First-principles data

TaIrCoAl (P4mm)
functional: PET-OMat-S (machine-learned potential)
cell volume V (4 atoms): 55.82 Å³

Mo3Al5 (Fmm2)
functional: SCAN
cell volume V: 488.5 Å³
number of formula units Z: 4

NbNi6Si (P4/mmm)
functional: PET-OMat-S (machine-learned potential)
cell volume V (Z = 1): 92.58 Å³

Y4Rh2Co2BC (I4/mmm)
functional: HSE06
remark: doubtful
cell volume V: 360.1 Å³
number of atoms in the cell: 20
volume per atom: 18.00 Å³

CuNiSbS3 (P2_12_12_1)
functional: r2SCAN
cell volume V (24 atoms): 450.0 Å³
volume per atom: 18.75 Å³

ordered InP0.2As0.4Sb0.4 (Imm2)
functional: HSE06
cell volume V (20 atoms): 606.8 Å³
volume per atom: 30.34 Å³

B2 CdAg
functional: PBE
cell volume V: 38.81 Å³
number of formula units Z: 1

HfAgInSn (Pmmm)
functional: PET-OMAD-S (machine-learned potential)
cell volume V (4 atoms): 80.79 Å³